We ran VASP (RPBE) on Pd3Sn/Ir(111) at +1.2% strain, 150 °C and found that its min. ΔEex with the 2nd layer is 0.90 eV, its CO adsorption energy E_ads is -0.861 eV, its CO–metal stretching vibration frequency in the atop geometry is 407 cm⁻¹ and its C-O stretch freq. (CO, top site) is 2059 cm⁻¹. We ran our DFT code (PBE) on the Os overlayer on Ru/Rh(111) held at 10000 Pa and 190 °C and found that its min. ΔEex with the 2nd layer is -0.11 eV, its O + H reaction barrier is 1.75 eV, its activation energy for OH + H is 0.76 eV and its log10 of the cleaning time in s is 5.37.